First-principles data

PET-OMAD-S (machine-learned potential) run on Li2PtGa (F-43m, cubic) finished: unit cell volume (Z = 4) = 214.7 Å³
r²SCAN+U run on Ba3Cr2O6 (R-3c, rhombohedral) finished: volume of the conventional unit cell (hexagonal axes, Z = 6) = 974.2 Å³, volume per atom = 14.76 Å³
r²SCAN+rVV10 run on Sn2Mo2SSe7 (P3m1, trigonal) finished: unit-cell volume = 272.5 Å³, number of formula units Z = 1, volume per atom = 22.71 Å³
MACE-MPA-0 (machine-learned potential) run on Au2Cu3NiGa2 (Amm2) finished: volume of the unit cell = 228.9 Å³, number of formula units Z = 2, volume per atom = 14.31 Å³
r²SCAN+D3(BJ) run on BeIn2SiN4 (I-42m, tetragonal) finished: unit cell volume (16 atoms) = 185.1 Å³
HISS run on L12 Ag3In finished: volume of the conventional unit cell (Z = 1) = 74.28 Å³
PET-OMAD-S (machine-learned potential) run on WRuSiGe3 (Cm, monoclinic) finished: unit cell volume = 172.1 Å³, number of atoms in the cell = 12, volume per atom = 14.34 Å³
DFT-PBE run on Na2Fe3Cl8 (R3m) finished: unit cell volume (hexagonal axes, 39 atoms) = 889.6 Å³